Simulation summary

When B₄HgN₄ (space group P-6m2, No. 187) is calculated with r²SCAN, the width of the clear window above the lowest plasmon is 2.34 eV, the width of the hyperbolic range of photon energy is 1.55 eV, the chroma C* is 36, the lightness L* is 73, the redness a* is -4 and the yellowness b* is 36.

We ran r²SCAN on Ca₅Cu₈La₃O₁₆ (space group P4/mmm, No. 123) and found that its width of the clear window above the lowest plasmon is 0.22 eV, its width of the hyperbolic range of photon energy is 1.48 eV, its chroma C* is 8, its lightness L* is 42, its redness a* is 2 and its yellowness b* is -8.